DFT results

We ran r²SCAN+U on orthorhombic Tl2NiMnO6 in Ibca, #73 and found that its unit cell volume is 977.6 Å³ and its number of atoms in the cell is 80. When orthorhombic BaNi2C2 in Cmmm, #65 is calculated with DFT (r2SCAN), the cell volume (Z = 2) is 171.1 Å³. We ran optB88-vdW on monoclinic NbS2Cl2 in C2/m, #12 and found that its cell volume is 435.4 Å³ and its number of atoms in the cell is 20. We ran hybrid DFT (HSE06) on monoclinic In2Ga2AsP3 in C2, #5 and found that its unit cell volume is 376.2 Å³, its number of atoms in the cell is 16 and its volume per atom is 23.51 Å³. When Hg2SbPO4I2 in Pm is calculated with DFT (LDA), the cell volume is 196.8 Å³ and the number of atoms in the cell is 10. We ran DFT (r2SCAN) on tetragonal LiVN2 in I-42d, #122 and found that its conventional cell volume is 179.7 Å³ and its number of atoms in the cell is 16. When Ba2ZrPtO6 in Fm-3m is calculated with PET-OMat-S (machine-learned potential), the unit cell volume is 568.7 Å³ and the number of formula units Z is 4. When tetragonal IrRhAl2 in P4/mmm, #123 is calculated with DFT (r2SCAN), the unit cell volume (4 atoms) is 53.72 Å³. When monoclinic Bi3SbSe6 in Pm, #6 is calculated with PET-MAD-S 1.6+D3(BJ) (machine-learned potential), the volume of the conventional unit cell is 283.7 Å³ and the number of formula units Z is 1. We ran DFT (r2SCAN) on monoclinic KH2N in P21/m, #11 and found that its unit cell volume is 104.9 Å³ and its number of formula units Z is 2. We ran DFT (PBEsol) on MgIn2O4 in Cmcm and found that its unit cell volume (Z = 4) is 326.3 Å³. We ran DFT (PBEsol) on cubic MnFe2O4 in F-43m, #216 and found that its volume of the unit cell (Z = 8) is 570.7 Å³. We ran rVV10 on trigonal VW3Se7Te in P3m1, #156 and found that its volume of the conventional unit cell is 262.6 Å³, its number of formula units Z is 1 and its volume per atom is 21.88 Å³. We ran DFT (PBE) on hexagonal ScNi5 in P6/mmm, #191 and found that its volume of the unit cell (Z = 1) is 77.40 Å³ and its volume per atom is 12.90 Å³. We ran DFT (r2SCAN) on HfZrNb2Ga2 in P4/nmm and found that its unit cell volume is 223.4 Å³ and its number of formula units Z is 2. When trigonal Al8P2As3Sb3 in P3m1, #156 is calculated with PET-MAD-S 1.6 (machine-learned potential), the volume of the conventional unit cell (16 atoms) is 394.4 Å³.